First-principles data

CuPt-ordered Ga2PAs (R3m)
functional: PET-OMat-S (machine-learned potential)
cell volume V (hexagonal axes): 267.6 Å³
number of formula units Z: 3

LaCrRh6 (P4/mmm)
functional: r²SCAN
cell volume V (8 atoms): 122.3 Å³

IrTeBr (C2/m)
functional: r2SCAN+D3(BJ)
remark: doubtful
cell volume V: 303.8 Å³
number of formula units Z: 4

ScAl6 (Cmmm)
functional: r²SCAN
cell volume V (28 atoms): 467.0 Å³

YSc5N6 (P-3m1)
functional: PET-MAD-S 1.6 (machine-learned potential)
cell volume V (12 atoms): 141.6 Å³
volume per atom: 11.80 Å³

PbPoO3 (R3c)
functional: r2SCAN+rVV10
cell volume V (hexagonal axes, 30 atoms): 480.6 Å³

BaHfV2O8 (P-3m1)
functional: PBEsol
cell volume V (12 atoms): 195.6 Å³

LaTiO2Te (P4/mmm)
functional: PBE
cell volume V (Z = 1): 94.68 Å³
volume per atom: 18.94 Å³